Simulation summary

Formula  Space group  Theory  Result
calcium iridium oxide (Ca5Ir3O12)  P-62m  SevenNet-l3i5 (machine-learned potential)  volume of the unit cell 252.1 Å³; number of formula units Z 1
Co3Ge  Pm-3m  SevenNet-0 (machine-learned potential)  cell volume 45.47 Å³; number of atoms in the cell 4
orthorhombic LaInO3  Pnma  BLYP  unit cell volume (20 atoms) 299.8 Å³
Mg-La-Cu-Ga compound MgLaCuGa  F-43m  DFT-PBEsol  volume of the unit cell 330.8 Å³; number of formula units Z 4
Tc-Ni-Al compound TcNiAl2  Fm-3m  DFT-r2SCAN  unit cell volume 204.5 Å³; number of formula units Z 4
barium zirconium lead oxide (Ba2ZrPbO6)  P4/mmm  SevenNet-0 (machine-learned potential)  cell volume V 159.3 Å³; number of formula units Z 1; volume per atom 15.93 Å³
Ti-Ta compound TiTa  P4/mmm  DFT-PBEsol  conventional cell volume 136.6 Å³; number of formula units Z 4; volume per atom 17.08 Å³
MgTiOsSn  F-43m  DFT-r2SCAN  unit cell volume (16 atoms) 264.2 Å³
Hf3SnO8  P-43m  AM05  cell volume 132.2 Å³; number of formula units Z 1; volume per atom 11.01 Å³
Ba-Ag-Au compound Ba2AgAu  P3m1  DFT-r2SCAN  unit cell volume 174.7 Å³; number of formula units Z 1; volume per atom 43.66 Å³
Zn4TeS3  P-43m  DFT-PBE  volume of the unit cell 177.0 Å³; number of formula units Z 1
strontium calcium hafnium oxide (SrCaHf2O6)  Pmn21  SevenNet-0 (machine-learned potential)  cell volume V (20 atoms) 268.4 Å³
Al19VTe10S20  P1  r²SCAN+rVV10  unit cell volume 1262 Å³; number of atoms in the cell 50
tungsten silicide (WSi2)  Pnma  DFT (LDA)  volume of the conventional unit cell 166.7 Å³; number of formula units Z 4
K2MnVF6  R-3  r²SCAN+rVV10  cell volume (hexagonal axes) 420.0 Å³; number of atoms in the cell 30; volume per atom 14.00 Å³
hexagonal La2O3  P-3m1  SevenNet-l3i5+D3(BJ) (machine-learned potential)  unit cell volume (5 atoms) 81.06 Å³; volume per atom 16.21 Å³